r2SCAN meta-GGA predicts that CdZn7Se8 (F-43m) has a compression modulus of 63 GPa.

r²SCAN+rVV10 predicts that NbN(10-10) [P-6m2]/ErNiSb(110) [F-43m] (remark: this method failed a lab check: work of separation) has an interfacial work of separation of 1.68 J m⁻².